Sr₃PbNiO₆ [R3̄c] by r2SCAN+U => net moment per formula unit 0.00 μB
PaBr4 [I41/amd] by HSEsol (remark: other calculations of this phase find no net moment) => net moment per formula unit 1.0 μB
Fe₅Ni [P6̄m2] by DFT (PBE) (remark: doubtful; another spin order may be lower) => net moment per formula unit 2.26 μB
Sc2CCl2 [R-3m] by DFT (r2SCAN) => net moment per formula unit 0.00 μB